Computed values

compound  space group  functional  result
intermetallic Pd$_2$Au$_3$Al$_2$  C2/m  r2SCAN  bare conduction-electron plasma energy E$_p$ 6.94 eV; minimum principal-axis bare plasma energy ħω_p,min 6.29 eV; plasmonic quality factor −ε$_1$/ε$_2$ at 633 nm 1.1; solar absorptance at zero transmittance 30 %; luminous transmittance of a 10 nm thick film 41 %; width of the hyperbolic frequency range 0.00 eV
Cs$_2$Be$_2$O$_3$ (cesium beryllium oxide)  P2$_1$/c  r2SCAN  r2SCAN band gap before spin-orbit correction 3.80 eV
intermetallic Cr$_5$Ga  Cmmm  r2SCAN  CIELAB lightness 75; CIELAB a* (+ red, − green) 2; b* value -1; chroma in the CIE L*a*b* colour space 2
intermetallic Ba$_2$MgZn$_4$Sn$_3$  P-4m2  r2SCAN  density ρ 6.03 g/cc